Within r2SCAN+rVV10, germanium ditelluride [#15] is found to have a normalized first moment of the occupied Te 5p projected density of states about E$_{F}$ of -2.19 eV.

Hg$_{4}$ZnS$_{5}$ [#119] (on the lattice of Cd4ZnS5) was studied in SevenNet-0 (machine-learned potential) (remark: without LO-TO splitting), where its maximum zone-center phonon frequency (no LO-TO splitting) equals 273 cm⁻¹.

Within r²SCAN, ScCoAl$_{4}$ [#51] is found to have a magnitude of e²qQ/h at the Co site of 25.8 MHz and a highest ν$_{NQR}$(Co) of 5.52 MHz.

BaCu2HfS4 [I222] was studied in r²SCAN, where its magnitude of e²qQ/h at the Cu site equals 47.4 MHz, its highest ν$_{NQR}$(Cu) equals 23.7 MHz, its principal component of the electric field gradient at the hafnium site equals -8.00 ×10²¹ V/m², its Hf-site field-gradient asymmetry parameter equals 0.08, its magnitude of e²qQ/h at the Hf site equals 652 MHz and its highest ν$_{NQR}$(Hf) equals 140 MHz.

Na (110)/Al-terminated Ta$_{2}$AlC (0001) was studied in r2SCAN+rVV10, where its ideal work of separation (W$_{sep}$) equals 1.14 J/m², its min(W$_{sep}$, 2γ_metal) equals 0.53 J/m², its equilibrium contact angle equals 0 ° and its equilibrium interfacial distance d$_{0}$ equals 2.68 Å.

ScCoAgZn [Imm2] was studied in r²SCAN, where its unit-cell edge length a equals 4.459 Å, its b equals 4.462 Å, its lattice parameter c equals 6.318 Å, its crystal density equals 7.323 g/cc, its avg. NN distance r$_{NN}$ equals 2.732 Å and its mean interatomic distance between cobalt and its 8 nearest neighbouring atoms equals 2.733 Å.

Ti5BSb3 [P63/mcm] was studied in r²SCAN, where its heat of formation equals -0.67 eV atom⁻¹.

Within GW (G₀W₀@r2SCAN), Au$_{2}$O(SeO$_{3}$)$_{2}$ [#32] is found to have a calculated VBM–CBM gap of 3.09 eV.

As measured, KNaCuSi4O10 (P-1) has a density of 2.75 g/cm³ (litidionite, measured specific gravity). KNaCuSi4O10 [P-1] was studied in r²SCAN, where its energy above hull (E$_{hull}$) equals 1 meV per atom, its cohesion energy equals 5.72 eV atom⁻¹ and its crystal density equals 2.90 g/cc.

HfPt$_{2}$Cu [#139] was studied in r²SCAN, where its Hf-site field-gradient asymmetry parameter equals 0.00, its principal component of the electric field gradient at the copper site equals -3.90 ×10²¹ V/m² and its Cu-site field-gradient asymmetry parameter equals 0.00.

Nb$_{3}$O$_{7}$F [#8] was studied in r²SCAN, where its average volume of niobium atoms by Bader partitioning equals 9.0 Å³, its average volume of oxygen atoms by Bader partitioning equals 13.6 Å³ and its average volume of fluorine atoms by Bader partitioning equals 13.1 Å³.

Sc$_{8}$Zr$_{2}$In [#12] was studied in r²SCAN, where its crystal density equals 4.13 g/cc.

CuAu8Ge2 [C2/m] was studied in r²SCAN, where its calculated VBM–CBM gap equals 0.00 eV.

RbCr$_{3}$O$_{8}$ [#12] was studied in r2SCAN+U, where its root-mean-square displacement of Rb along one axis at 298 K equals 0.152 Å, its root-mean-square displacement of Cr along one axis at 298 K equals 0.091 Å and its root-mean-square displacement of O along one axis at 298 K equals 0.126 Å.

Within GAM, a neutral mercury-on-iodine antisite in copper tetraiodomercurate [#111] (28-atom cell, from the pure elements) (remark: doubtful: it includes the strain energy of another functional's geometry) is found to have a formation energy of 1.51 eV.

Within HSE, ThTiO$_{4}$ [#141] is found to have a calculated minimum vertical gap between the valence and conduction bands of 5.80 eV, a calculated SOC-corrected band gap of 5.46 eV, a crystal density of 6.44 g/cc and a formation energy with respect to competing phases of 19 meV per atom.

A (1 1 0)-oriented surface of SrLa$_{2}$ [#139] (10.6 Å film) was studied in GGA-PBEsol, where its γ$_{surf}$ equals 0.67 J/m².

Within r²SCAN, TiV$_{3}$Ru$_{8}$SnGe$_{3}$ [#221] is found to have a magnetic moment per atom of 0.19 μ_B/atom.

A randomly substituted solid solution of Mn$_{x}$Co$_{1-x}$Sn$_{2}$ (x = 0.25) [#140] was studied in r²SCAN, where its mixing energy equals 7.7 meV per atom, its enthalpic interaction parameter equals 0.123 eV per shared site, its crystal density equals 8.64 g/cc and its volume in excess of the Vegard's law prediction equals 0.4 %.

Within r2SCAN+D4, a (0001)-oriented surface of Bi$_{2}$SbTe$_{3}$ [#164] is found to have a γ$_{surf}$ of 0.13 J/m².

Within r²SCAN, Li$_{4}$Pt$_{2}$PbGe [#115] is found to have a Li–Pt nearest-neighbor distance of 2.57 Å, a Pt–Ge nearest-neighbor distance of 2.57 Å, a shortest Li–Li bond length of 2.59 Å and a Li–Pb nearest-neighbor distance of 2.83 Å.

Within a dielectric-dependent hybrid with spin–orbit coupling, the PbZrO$_{3}$/PbZr$_{x}$Sn$_{1-x}$O$_{3}$ (x = 0.25) heterojunction on a (001) PrScO$_{3}$ substrate is found to have a valence band offset E$_{v}$(PbZrO$_{3}$) − E$_{v}$(PbZr$_{0.25}$Sn$_{0.75}$O$_{3}$) of 0.386 eV, a calculated E$_{g}$(PbZrO$_{3}$) of 3.365 eV and a calculated E$_{g}$(PbZr$_{0.25}$Sn$_{0.75}$O$_{3}$) of 3.399 eV.

Fr$_{2}$AmF$_{6}$ [#164] was studied in r²SCAN, where its magnitude of the spin contribution to the americium magnetic moment in the presence of SOC equals 4.31 μ_B and its net spin moment with SOC equals 4.84 μB per formula unit.

V on Sc's site in ScVO4 [Cmcm] was studied in r2SCAN with HSE06 band edges (remark: further charges may be stable), where its number of unpaired electrons in the +2 charge state equals 0.00, its number of unpaired electrons in the +1 charge state equals 1, its number of unpaired electrons in the 0 charge state equals 2 and its number of unpaired electrons in the -1 charge state equals 3.